First-principles data

Crystal & Symmetry & Method & Result \\
\hline
Sn₂In₃Pd₄Sb & P3m1 & PBEsol & unit cell volume 208.9 Å³; number of atoms in the cell 10; volume per atom 20.89 Å³ \\
B1 strontium selenide & - & LDA+SOC & unit cell volume (8 atoms) 231.1 Å³ \\